First-principles data

Calculations on CuSbS in Pnma, no. 62 with r2SCAN yield a free path beyond which half of the heat is carried at 300 K by the Boltzmann equation in r2SCAN of 61.2 nm and a share of the heat-carrying phonons' scattering that is by four-phonon collisions at 300 K by the Boltzmann equation in r2SCAN of 16.3 %.